DFT results

r2SCAN run on SnCuY [No. 216] finished: unit cell volume = 268.3 Å³, number of formula units Z = 4